Computed values

## Cd2Mg2Se5Zn (Imm2), in the unit cell of Mg2Cd2ZnS5
HSE06 results
theoretical lowest direct bandgap: 2.875 eV
median of the energy distribution of optical transitions: 7.098 eV

## Al4Co5Ge (P4/mmm), uniaxial strain ε = -0.5% along [001]
r2SCAN results
DOS near EF (about ±0.2 eV): 0.344 states/eV per atom
degree of spin polarisation around EF: 34.66 %
maximum local spin moment: 0.751 μB
elastic strain energy: 0.228 meV/atom
applied uniaxial stress (σ > 0 for tension): -1.163 GPa

## BaMoO6P (P312)
HSE06 results
remark: not the ground state
softest optical mode frequency at q = 0 (negative if unstable): 92.26 1/cm

## AgBaF6Rh (P312)
r2SCAN results
remark: has imaginary modes
most negative vibrational frequency of the lattice: -44 1/cm
max. phonon frequency: 549 1/cm
zone-center wavenumber νLO of the highest longitudinal mode: 549 1/cm

## Ca3Cr2H12 (P-3m1)
r2SCAN results
distance to the convex hull: 35 meV/atom
E_coh: 2.80 eV atom⁻¹
ρ_calc: 2.23 g/cc

## ordered In0.8Al0.2P (R3m)
r2SCAN+SOC results
directionally averaged hole effective mass (harmonic mean): 0.240 mₑ

## BaHfN2(001) grown on CdTe(100)
r2SCAN+rVV10 results
ideal work of separation: 0.82 J m⁻²
shortest distance across the interface: 2.16 Å
interface dipole: -2.38 eV

## ordered Rb0.5Li0.5Cl (Cmcm)
r2SCAN+D3(BJ) results
formation energy: -2.22 eV atom⁻¹

## β-Sn (I41/amd), uniaxial strain ε = +0.5% along [100]
SevenNet-l3i5 (machine-learned potential) results
elastic strain energy: 0.109 meV/atom
applied uniaxial stress (σ > 0 for tension): 0.245 GPa

## EuNi (Cmcm), on the lattice of EuPd
PBEsol+SOC results
remark: doubtful: the average over energy may be far from the value at the Fermi level itself, and can even change the other way
DOS near EF (about ±0.2 eV): 3.415 states/eV per atom

## La2Rh3 (Fdd2)
r2SCAN results
formation energy: -0.66 eV atom⁻¹

## Se (C2221), holes
HSE06 with spin–orbit coupling results
absolute Seebeck coefficient S(T = 900 K) at doping level N = 1e+18 cm⁻³: 778 uV/K
absolute Seebeck coefficient S(T = 900 K) at doping level N = 1e+19 cm⁻³: 579 uV/K
absolute Seebeck coefficient S(T = 900 K) at doping level N = 1e+20 cm⁻³: 384 uV/K
absolute Seebeck coefficient S(T = 900 K) at doping level N = 1e+21 cm⁻³: 201 uV/K

## Sc3AlN4 (I4/mmm), at 10 GPa
PBEsol results
softest optical mode frequency at q = 0 (negative if unstable): 172.7 1/cm

## MgSiO3 (Pbca), neutral Si vacancy, site 8c at 0.05 0.73 0.66, Si-rich
r2SCAN results
change in total magnetization: 0.0 μB

## In0.5Ga0.5P/In0.375Al0.375Ga0.25P on GaAs(001)
HSE06 with spin–orbit coupling results
conduction band offset of In0.375Al0.375Ga0.25P with respect to In0.5Ga0.5P: 0.00165 eV
valence band offset of In0.5Ga0.5P with respect to In0.375Al0.375Ga0.25P: 0.166 eV
theoretical energy gap of In0.5Ga0.5P: 1.94 eV
theoretical energy gap of In0.375Al0.375Ga0.25P: 2.11 eV

## Na2O7Sb4 (C2/c), substitutional Te on the Sb site, 8f site at (0.21, 0.43, 0.28)
HSE06 results
(+1/−3) transition level above the valence band: 2.86 eV
(+1/−3) transition level below the conduction band: 1.18 eV

## IrLaSi3 (I4mm)
r2SCAN results
bulk modulus: 129 GPa

## SiTaZr (Fmmm)
PET-OMAD-S (machine-learned potential) results
bulk modulus: 153 GPa

## wurtz-stannite Ag2MnS4Sn
r2SCAN results
distance to the convex hull: 5 meV/atom
E_coh: 3.53 eV atom⁻¹
ρ_calc: 4.55 g/cc
formation energy with SOC: -0.524 eV atom⁻¹
expt.: density = 4.574 g/cm³ (agmantinite, orthorhombic, natural mineral, from X-ray cell)

## Ag2O10UW2 (Pnma)
r2SCAN results
b-axis hole mass mh,b: 1.9 mₑ
hole effective mass along the c axis: 3.6 mₑ
effective hole mass parallel to a: 6.6 mₑ

## Cr4CuInTe8 (F-43m)
r2SCAN+rVV10 results
logarithmic volume derivative of the magnetic moment: 0.63
B: 58.8 GPa

## Al2Ba3In4 (C2/m), at 1.5 GPa
r2SCAN results
lattice parameter a: 12.19 Å
unit cell dimension b: 4.976 Å
cell parameter along the c axis: 9.599 Å
ρ_calc: 5.469 g/cc
mean nearest-neighbor separation: 3.033 Å
shortest center-to-vertex distance in the Al coordination polyhedron: 2.772 Å

## Ba2MgBiAs (Cmc21)
r2SCAN+rVV10 and r2SCAN results
averaged LO-phonon energy ELO: 18 meV

## CuAu-ordered GaP0.5As0.5, -2% (001) biaxial strain
HSE06@PBE results
theoretical lowest direct bandgap: 2.035 eV
expt.: GaP0.5As0.5 (alloy, F-43m): smallest direct gap = 2.04 eV (polycrystal, 1e+17 carriers per cm³, 300 K, electroreflectance)

## CaLa2YRh (P4/mmm)
r2SCAN results
color coordinate L*: 78
a* (CIELAB colour): 0.00
b* coordinate in CIELAB colour space: 7
chroma in the CIE L*a*b* colour space: 7

## GaLiS4Zn2 (I-42m), at 10 GPa
r2SCAN0 results
theoretical Eg: 5.10 eV

## ordered Sn0.5Ge0.5O2 (I-4m2), +2% (001) biaxial strain
r2SCAN results
volume per atom: 12.3 Å3/atom

## LaY3S6 (P21/m)
PBEsol results
volume per atom: 23.2 Å3/atom

## junction between GaAs1−xPx (x = 0.625) and ZnxCd1−xS (x = 0.8125), coherently strained to (110)-oriented Al0.4375Ga0.5625P
HSE06 with spin–orbit coupling results
valence band offset of GaAs0.375P0.625 with respect to Zn0.8125Cd0.1875S: 1.366 eV
theoretical energy gap of GaAs0.375P0.625: 1.857 eV
theoretical energy gap of Zn0.8125Cd0.1875S: 3.040 eV

## Ba4SeS3 (Cmmm), holes
r2SCAN with spin–orbit coupling results
peak thermoelectric power factor per relaxation time at 300 K for a thermopower magnitude of 100 μV/K or more: 23 ×10¹⁰ W/(m K² s)

## C10H2Cl4F3NO2 (P-1)
r2SCAN+rVV10 results
average Bader charge of C: 0.60 e
average Bader charge of H: 0.13 e
average Bader charge of O: -1.19 e
average Bader charge of N: -1.27 e
average Bader charge of Cl: -0.14 e
average Bader charge of F: -0.68 e

## CNb3Si (Cmcm)
r2SCAN results
DOS near EF (about ±0.2 eV): 0.449 states/eV per atom